Computed values

Q: What does PET-OMAD-S (machine-learned potential) give for WRuRhPt [Pmmm, orthorhombic]?
A: The volume of the conventional unit cell is 56.78 Å³, the number of formula units Z is 1 and the volume per atom is 14.20 Å³.

Task: estimate the r²SCAN result for Sc3Ni2Si3 [Cmcm, orthorhombic].
Answer: volume of the conventional unit cell 499.5 Å³, number of atoms in the cell 32 and volume per atom 15.61 Å³

Q: What does r²SCAN give for Nd2Pd2Pb [P4/mbm]?
A: The volume of the conventional unit cell is 241.5 Å³ and the number of atoms in the cell is 10.

Task: estimate the r2SCAN+rVV10 result for CsRbSnI6 [P-4n2, tetragonal].
Answer: volume of the conventional unit cell 769.0 Å³ and number of formula units Z 2

Q: What does GGA-PBEsol give for SnSi3CGe3 [Pmm2, orthorhombic]?
A: The volume of the conventional unit cell (8 atoms) is 153.8 Å³.

Q: What does r2SCAN+U give for Rb2V3O8 [P4bm]?
A: The volume of the conventional unit cell is 444.1 Å³, the number of formula units Z is 2 and the volume per atom is 17.08 Å³.

Task: estimate the r2SCAN+rVV10 result for (ClO2F)(ClOF3) [Pnma].
Answer: volume of the conventional unit cell 529.2 Å³ and number of atoms in the cell 36

Q: What does GGA-PBE give for TiSiN2O [Cc, monoclinic]?
A: The volume of the conventional unit cell (20 atoms) is 288.1 Å³.

Task: estimate the PET-OMAD-S (machine-learned potential) result for La2LuScGa4 [P4/mmm, tetragonal].
Answer: volume of the conventional unit cell 177.7 Å³, number of formula units Z 1 and volume per atom 22.22 Å³

Task: estimate the optPBE-vdW result for RbCaSb [P4/nmm, tetragonal].
Answer: volume of the conventional unit cell 247.1 Å³, number of atoms in the cell 6 and volume per atom 41.19 Å³

Task: estimate the LDA result for BiO2 [C2/c, monoclinic].
Answer: volume of the conventional unit cell (24 atoms) 334.0 Å³ and volume per atom 13.92 Å³

Q: What does SevenNet-l3i5 (machine-learned potential) give for CrCo2CuN [P4/mmm]?
A: The volume of the conventional unit cell is 52.26 Å³ and the number of atoms in the cell is 5.

Q: What does GGA-PBEsol give for LaThIr6B4 [P6/mmm]?
A: The volume of the conventional unit cell (Z = 1) is 164.2 Å³.

Q: What does r²SCAN give for RhPt [R-3m, rhombohedral]?
A: The volume of the conventional unit cell (hexagonal axes) is 87.11 Å³ and the number of formula units Z is 3.

Q: What does r2SCAN+rVV10 give for YGe2Br4F3 [P-6m2]?
A: The volume of the conventional unit cell (10 atoms) is 265.3 Å³.

Q: What does MACE-MPA-0 (machine-learned potential) give for Cu3Au-type Pt3Zn?
A: The volume of the conventional unit cell (4 atoms) is 60.56 Å³.